Simulation summary

When Mo2GaTlO8 (P-3m1) is calculated with DFT-r2SCAN, the Vzz at the Tl nucleus is -9.89 ×10²¹ V/m², the η of the EFG at Tl is 0.00, the Vzz at the Ga nucleus is -0.38 ×10²¹ V/m², the η of the EFG at Ga is 0.00, the magnitude of e²qQ/h at the Ga site is 1.56 MHz and the Ga NQR frequency ν_NQR (highest line) is 0.779 MHz.
When Sr3SbBO3 (P6_3/mmc) is calculated with DFT-r2SCAN, the Vzz at the Sb nucleus is -1.56 ×10²¹ V/m², the η of the EFG at Sb is 0.00, the magnitude of e²qQ/h at the Sb site is 20.4 MHz, the Sb NQR frequency ν_NQR (highest line) is 6.13 MHz, the Vzz at the B nucleus is 2.75 ×10²¹ V/m² and the η of the EFG at B is 0.00.
We ran DFT-r2SCAN on La2CoNi3Ge4 (P-4m2) and found that its Vzz at the La nucleus is 3.05 ×10²¹ V/m², its η of the EFG at La is 0.28, its magnitude of e²qQ/h at the La site is 15.2 MHz, its La NQR frequency ν_NQR (highest line) is 3.23 MHz, its Vzz at the Co nucleus is -2.03 ×10²¹ V/m² and its η of the EFG at Co is 0.00.
When UReB4 (Pbam) is calculated with DFT-r2SCAN, the Vzz at the Re nucleus is 5.12 ×10²¹ V/m², the η of the EFG at Re is 0.72, the magnitude of e²qQ/h at the Re site is 240 MHz and the Re NQR frequency ν_NQR (highest line) is 66.6 MHz.
When PtPd4Ni (P2/m) is calculated with DFT-r2SCAN, the Vzz at the Ni nucleus is 2.34 ×10²¹ V/m², the η of the EFG at Ni is 0.91, the magnitude of e²qQ/h at the Ni site is 9.18 MHz and the Ni NQR frequency ν_NQR (highest line) is 5.18 MHz.
When Ti3AuCN (P-3m1) is calculated with DFT-r2SCAN, the Vzz at the C nucleus is 0.31 ×10²¹ V/m², the η of the EFG at C is 0.00 and the Vzz at the N nucleus is -0.02 ×10²¹ V/m².
When Sn4AgIr3La2 (P-4m2) is calculated with DFT-r2SCAN, the Vzz at the La nucleus is 6.78 ×10²¹ V/m², the η of the EFG at La is 0.55, the magnitude of e²qQ/h at the La site is 33.7 MHz, the La NQR frequency ν_NQR (highest line) is 7.00 MHz, the Vzz at the Ag nucleus is 4.92 ×10²¹ V/m² and the η of the EFG at Ag is 0.00.
When Mn2VSe4 (C2/m) is calculated with DFT-r2SCAN, the Vzz at the Mn nucleus is -0.38 ×10²¹ V/m², the η of the EFG at Mn is 0.14, the magnitude of e²qQ/h at the Mn site is 3.04 MHz, the Mn NQR frequency ν_NQR (highest line) is 0.907 MHz, the Vzz at the V nucleus is 1.84 ×10²¹ V/m² and the η of the EFG at V is 0.60.
We ran DFT-r2SCAN on RuTa3 (Cmcm) and found that its Vzz at the Ru nucleus is -4.51 ×10²¹ V/m², its η of the EFG at Ru is 0.08, its magnitude of e²qQ/h at the Ru site is 50.1 MHz and its Ru NQR frequency ν_NQR (highest line) is 15.0 MHz.
We ran r2SCAN+rVV10 on TmTlS2 (R-3m) and found that its Vzz at the Tl nucleus is -8.27 ×10²¹ V/m², its η of the EFG at Tl is 0.00, its Vzz at the S nucleus is 1.16 ×10²¹ V/m², its η of the EFG at S is 0.00, its magnitude of e²qQ/h at the S site is 1.95 MHz and its S NQR frequency ν_NQR (highest line) is 0.974 MHz.
We ran r2SCAN+rVV10 on C4H14Cl2N2Pd (P2_1/c) and found that its Vzz at the N nucleus is -4.46 ×10²¹ V/m², its η of the EFG at N is 0.60, its magnitude of e²qQ/h at the N site is 2.21 MHz, its N NQR frequency ν_NQR (highest line) is 1.98 MHz, its Vzz at the Cl nucleus is 16.2 ×10²¹ V/m² and its η of the EFG at Cl is 0.14.
We ran DFT-r2SCAN on Fe4CoIr5 (Pmmm) and found that its Vzz at the Co nucleus is -10.8 ×10²¹ V/m², its magnitude of e²qQ/h at the Co site is 110 MHz and its Co NQR frequency ν_NQR (highest line) is 23.4 MHz.
We ran DFT-r2SCAN on Fe11VLa (Imm2) and found that its Vzz at the La nucleus is 9.48 ×10²¹ V/m², its η of the EFG at La is 0.40, its magnitude of e²qQ/h at the La site is 47.2 MHz, its La NQR frequency ν_NQR (highest line) is 9.95 MHz, its Vzz at the V nucleus is -2.42 ×10²¹ V/m² and its η of the EFG at V is 0.63.
When Al5PdCo4 (P4/mmm) is calculated with DFT-r2SCAN, the Vzz at the Pd nucleus is 1.99 ×10²¹ V/m², the η of the EFG at Pd is 0.43, the magnitude of e²qQ/h at the Pd site is 31.7 MHz and the Pd NQR frequency ν_NQR (highest line) is 9.20 MHz.
When ZnRh4HfSc2 (R-3m) is calculated with DFT-r2SCAN, the Vzz at the Sc nucleus is 0.46 ×10²¹ V/m², the η of the EFG at Sc is 0.00, the magnitude of e²qQ/h at the Sc site is 2.45 MHz, the Sc NQR frequency ν_NQR (highest line) is 0.525 MHz, the Vzz at the Hf nucleus is 1.08 ×10²¹ V/m² and the η of the EFG at Hf is 0.00.
When Np2AgTl2Se6 (P-1) is calculated with r2SCAN+rVV10, the Vzz at the Tl nucleus is -7.40 ×10²¹ V/m², the η of the EFG at Tl is 0.53, the Vzz at the Ag nucleus is -1.55 ×10²¹ V/m² and the η of the EFG at Ag is 0.93.
We ran DFT-r2SCAN on ZnRu2La3 (P4/mmm) and found that its Vzz at the Ru nucleus is 0.71 ×10²¹ V/m², its η of the EFG at Ru is 0.00, its magnitude of e²qQ/h at the Ru site is 7.86 MHz, its Ru NQR frequency ν_NQR (highest line) is 2.36 MHz, its Vzz at the Zn nucleus is 2.38 ×10²¹ V/m² and its η of the EFG at Zn is 0.00.
When Ga2IrHf (Cmcm) is calculated with DFT-r2SCAN, the Vzz at the Hf nucleus is -19.3 ×10²¹ V/m², the Vzz at the Ga nucleus is 3.83 ×10²¹ V/m² and the η of the EFG at Ga is 0.14.
When SrFe2As2 (I4/mmm) is calculated with DFT-r2SCAN, the Vzz at the Sr nucleus is -1.57 ×10²¹ V/m², the η of the EFG at Sr is 0.86, the magnitude of e²qQ/h at the Sr site is 11.6 MHz, the Sr NQR frequency ν_NQR (highest line) is 1.81 MHz, the Vzz at the Fe nucleus is -2.76 ×10²¹ V/m² and the η of the EFG at Fe is 0.89.
When In3PdRhTi3 (P-6) is calculated with DFT-r2SCAN, the Vzz at the Pd nucleus is 3.19 ×10²¹ V/m², the η of the EFG at Pd is 0.00, the magnitude of e²qQ/h at the Pd site is 50.9 MHz, the Pd NQR frequency ν_NQR (highest line) is 15.3 MHz, the Vzz at the In nucleus is -8.94 ×10²¹ V/m² and the η of the EFG at In is 0.39.
We ran DFT-r2SCAN on NbAlLi4O6 (C2) and found that its Vzz at the Al nucleus is -0.169 ×10²¹ V/m², its η of the EFG at Al is 0.46, its magnitude of e²qQ/h at the Al site is 0.599 MHz, its Al NQR frequency ν_NQR (highest line) is 0.173 MHz, its Vzz at the Nb nucleus is 4.52 ×10²¹ V/m² and its η of the EFG at Nb is 0.30.
We ran DFT-r2SCAN on Sr6MgZn5 (Cmmm) and found that its Vzz at the Mg nucleus is 0.20 ×10²¹ V/m², its η of the EFG at Mg is 0.76, its magnitude of e²qQ/h at the Mg site is 0.962 MHz and its Mg NQR frequency ν_NQR (highest line) is 0.265 MHz.
We ran DFT-r2SCAN on ordered Rb0.5Na0.5AlSi (P4mm) and found that its Vzz at the Rb nucleus is -1.57 ×10²¹ V/m², its η of the EFG at Rb is 0.00, its magnitude of e²qQ/h at the Rb site is 5.07 MHz, its Rb NQR frequency ν_NQR (highest line) is 2.54 MHz, its Vzz at the Na nucleus is 1.32 ×10²¹ V/m² and its η of the EFG at Na is 0.00.
When Zn2Pt2Ni5 (P-1) is calculated with DFT-r2SCAN, the Vzz at the Zn nucleus is -2.96 ×10²¹ V/m², the η of the EFG at Zn is 0.53, the magnitude of e²qQ/h at the Zn site is 8.73 MHz and the Zn NQR frequency ν_NQR (highest line) is 2.50 MHz.